First-principles data

Cd2Zn2Se2TeS (space group P3m1) by DFT-r2SCAN -> volume of the conventional unit cell 210.3 Å³, number of formula units Z 1, volume per atom 26.29 Å³
CaMg5AlGa (space group C2/c) by PET-MAD-S 1.6 (machine-learned potential) -> unit-cell volume 757.7 Å³, number of formula units Z 4
LaWBO6 (space group P21) by r2SCAN+rVV10 -> unit cell volume (Z = 2) 228.1 Å³
Cu2CoSbO5 (space group P-1) by r2SCAN+U+rVV10 -> volume of the unit cell 217.6 Å³, number of formula units Z 2, volume per atom 12.09 Å³
CaThSbAs (space group R3m) by DFT-HSE06 -> unit cell volume (hexagonal axes) 360.0 Å³, number of atoms in the cell 12
Sr2YAgSe4 (space group P2/m) by DFT-r2SCAN -> volume of the unit cell 218.6 Å³, number of formula units Z 1
ScV2O4 (space group I4_1/amd) by r2SCAN+U -> unit cell volume 317.5 Å³, number of atoms in the cell 28
MnAlIn (space group Imma) by PET-OMat-S (machine-learned potential) (remark: not the ground state) -> unit cell volume (12 atoms) 221.8 Å³
Bi3O3SBr (space group Pmn2_1) by r2SCAN+D4 -> unit-cell volume (Z = 2) 305.4 Å³
TlCoCl3 (space group P6_3/mmc) by r2SCAN+U+rVV10 -> unit cell volume (10 atoms) 238.1 Å³, volume per atom 23.81 Å³
PdNiSn (space group P-62m) by r2SCAN+rVV10 -> cell volume V (9 atoms) 138.0 Å³, volume per atom 15.34 Å³
CuS2Cl (space group C222_1) by r2SCAN+D3(BJ) -> conventional cell volume (Z = 4) 353.9 Å³, volume per atom 22.12 Å³